DFT results

formula, symmetry, system, theory, remark, result
C5H9N2O8Y, #20, -, r2SCAN+rVV10, without LO-TO splitting, ω_max(Γ) 3463 1/cm
Bi5CuS8, C2, -, r2SCAN+SOC, "The undoped crystal's own electrons and holes change the coefficient by 10 μV/K or more up to 10²⁰ per cm³ at 300 K, up to 10²⁰ at 600 K and up to 10²¹ at 900 K, and the second set's often at heavier doping and lower temperature too. Those values, of which some even have their sign reversed, hang on the overlap, and on giving electrons and holes the same relaxation time. r2SCAN can close a real gap. HSE06 gives these bands a gap of 0.32 eV", electrical conductivity per relaxation time σ/τ of the undoped material at 300 K 2.1 ×10¹⁸ per Ω m s; electrical conductivity per relaxation time σ/τ of the undoped material at 600 K 4.9 ×10¹⁸ per Ω m s; electrical conductivity per relaxation time σ/τ of the undoped material at 900 K 7.7 ×10¹⁸ per Ω m s
Ti2CeLaO6, #31, -, r2SCAN+U, -, "m*_h,a 3.6 mₑ; m_h* along c 8.6 mₑ; effective hole mass parallel to b 11 mₑ"
Zn2CdMg2Te5, #119, holes in the valence band, r2SCAN+SOC, -, thermopower at 600 K for a doping level of 1e+18 cm⁻³ 587 uV/K; thermopower at 600 K for a doping level of 1e+19 cm⁻³ 390 uV/K; thermopower at 600 K for a doping level of 1e+20 cm⁻³ 206 uV/K; thermopower at 600 K for a doping level of 1e+21 cm⁻³ 65 uV/K